La (space group R-3m); DFT (r2SCAN); cohesive energy: 3.93 eV/atom; density: 6.15 g/cm³; vs measured: La (P63/mmc): cohesive energy = 431 kJ/mol (atomisation enthalpy); La (hcp, P63/mmc): density = 6.17 g/cm³
CdZn3TeSSe2 (space group Amm2, no. 38); SevenNet-0 (machine-learned potential); lowest optical phonon at the zone centre (negative if imaginary): 29.92 cm⁻¹
HgZnF6 (space group P-1, no. 2); DFT (r2SCAN); reflectance (450 nm): 12 %; reflectance (550 nm): 27 %; reflectance (633 nm): 24 %; reflectance (650 nm): 21 %
Sb6S3Se2Te4 (space group Cm, no. 8); r2SCAN+D3(BJ); mean electron effective mass: 0.16 m_e
La2BiTe (space group I41/amd); r2SCAN+rVV10; bulk modulus: 57 GPa
Na2Pd(SeO4)2 (space group P-1, no. 2); DFT (r2SCAN); electrons per atom (filled shells, Pd 4d): 8.5; band centre from the valence band top (filled shells, Pd 4d): -1.28 eV; electrons per atom (filled shells, Se 4p): 1.4; band centre from the valence band top (filled shells, Se 4p): -6.41 eV; electrons per atom (filled shells, O 2p): 4.9; band centre from the valence band top (filled shells, O 2p): -3.42 eV
Ir10CoNi (space group I4/mmm, no. 139); DFT-PBEsol; bulk modulus: 352 GPa
Sr4Ta2O9 (space group P63/m, no. 176), tungsten dopant on a tantalum site; r2SCAN with HSE06 band edges; unpaired electrons (charge +1): 0.00; unpaired electrons (charge 0): 1; unpaired electrons (charge -1): 0.00; unpaired electrons (charge -2): 1
Pm3FeO6 (space group Cmc21, no. 36); r2SCAN+U (remark: 4f levels left out); energy above hull: 9 meV/atom; density: 6.65 g/cm³; net moment without 4f moments: 5 μB per formula unit
Cd3PdGa3Sn2 (space group P-62m, no. 189); DFT-PBEsol (remark: doubtful); density of states within about 0.2 eV of the Fermi level: 0.382 states/eV per atom
Ba2SrCu3O6 (space group C2/m, no. 12), +2.4% biaxial strain in (100), no Poisson relaxation; DFT-PBEsol; lowest optical phonon at the zone centre (negative if imaginary): 99.84 cm⁻¹
NaAu3HfTe4 (space group P-43m, no. 215); DFT (r2SCAN); volume: 31.0 Å³/atom
Y6Sb3AsSe2 (space group C2/m, no. 12); r2SCAN+rVV10; band centre from the Fermi level (filled shells, As 4s): -11.47 eV; electrons per atom (filled shells, As 4p): 4.0; band centre from the Fermi level (filled shells, As 4p): -3.34 eV; electrons per atom (filled shells, Se 4p): 4.7; band centre from the Fermi level (filled shells, Se 4p): -4.90 eV
melt-quenched amorphous In0.72Zn0.17Al0.11O1.42; r2SCAN+rVV10 (remark: a learned potential made the glass; this method failed its lab check; its conductivities tend to be low); Allen-Feldman thermal conductivity (600 K): 0.874 W/(m K)
HfGe2O6 (space group C2/c); the Bethe-Salpeter equation (on r2SCAN's bands, from G0W0's gap); computed photon energy of the first bright exciton (counted from G0W0's gap): 6.53 eV
Mn2GaCr3S8 (space group R-3m, no. 166), at T = 600 K; DFT (r2SCAN); lattice thermal conductivity: 5.2 W/(m K); isotopically pure lattice thermal conductivity: 5.2 W/(m K); lattice thermal conductivity in 100 nm grains: 3.1 W/(m K); lattice thermal diffusivity: 2.4 mm²/s; isochoric heat capacity: 2.16 MJ/(m³ K); heat capacity weighted anharmonic linewidth percent of frequency: 2.1
SnTe0.233Sb0.767 (space group Fm-3m, no. 225), randomly mixed alloy; r2SCAN+rVV10 (remark: The cell didn't keep the structure that is given, since the atoms of one kind of site moved 0.16 Å together and it was strained by 5%, so its values are those of a distorted form); formation energy: -0.06 eV/atom
C8H12NNaO10 (space group P-1, no. 2); hybrid DFT (HSE06); computed least direct gap: 3.84 eV; computed band gap with spin-orbit coupling: 3.75 eV
Cr2Pd9Te (space group P4/mmm); DFT (r2SCAN); states at Fermi level with spin-orbit coupling: 1.14 per eV per atom
RuSiON5H12F7 (space group Pc); hybrid DFT (HSE06); computed band gap: 4.65 eV
BaTeSe2 (space group Pm, no. 6); r2SCAN+rVV10; nearest neighbours (Te–Se): 2.63 Å; nearest neighbours (Ba–Se): 3.42 Å
YIn4GaN6 (space group C2/m, no. 12); PET-OMAD-S (machine-learned potential); lowest optical phonon at the zone centre (negative if imaginary): -46.41 cm⁻¹
Pb26BeS27 (space group R3m, no. 160); DFT (r2SCAN); formation energy: -0.67 eV/atom
Zr3Ni4Ge4 (space group Immm, no. 71); DFT (r2SCAN); states at the Fermi level per eV per atom of its element (Zr 4d): 0.30; states at the Fermi level per eV per atom of its element (Ni 3d): 0.37; states at the Fermi level per eV per atom of its element (Ge 4s): 0.013; states at the Fermi level per eV per atom of its element (Ge 4p): 0.14